crystal  space group  theory  L* (CIELAB colour)  redness (a*)  CIE 1976 b* coordinate  C*
Y4BiAs3  P63/mmc  r²SCAN+rVV10  67  -1  2  2
Dy2BiO2  I4/mmm  r2SCAN  70  23  43  49
Sc3CuN  Imma  r2SCAN  70  0.00  1  1
Mo2Ru3Ga  P4/mmm  r2SCAN  83  0.00  2  2
RuRhP  Pnma  r2SCAN  75  -1  -1  2
ordered Hf0.25Ti0.75Sb0.5As0.5  P3m1  r2SCAN  75  1  0.00  1
Mg2Ag5Au  Pbam  r2SCAN  90  9  6  11
Sc2PdGe3  Cm  r2SCAN  79  -2  3  3
Mg3Cr3O8  R-3m  r²SCAN+U  40  1  -5  5
La3Pd7Si4  C2/m  r2SCAN  76  -2  1  2
CaMgAg4In2  R-3m  r2SCAN  88  -2  7  7
BaPtSnSi2  I4mm  r2SCAN  76  0.00  -2  2
Sc8P3Se4  C2/m  r2SCAN  60  -1  -2  2
Mg3SnN  Pm-3m  r2SCAN  58  -4  -9  10
Hf2MnFe  Fm-3m  r2SCAN  68  2  -7  7
TaCoRu2  P4/mmm  r2SCAN  82  0.00  -1  1